First-principles data

[HSE06] RaIF [P4/nmm, no. 129]: calculated energy gap = 5.20 eV